GGA-PBEsol predicts that Ir3RhCo6 (space group P3m1) has a unit cell volume of 120.8 Å³ and a number of atoms in the cell of 10.

r²SCAN gives V2PdC (space group P63/mmc) a unit cell volume of 93.76 Å³ and a number of formula units Z of 2.

PET-OMAD-S (machine-learned potential) predicts that Y2Nb3C4 (space group C2/m) has a unit cell volume (18 atoms) of 249.2 Å³.

HSE predicts that intermetallic HfTi2Hg3 (space group P4/mmm, tetragonal) has a unit cell volume of 115.3 Å³ and a number of atoms in the cell of 6.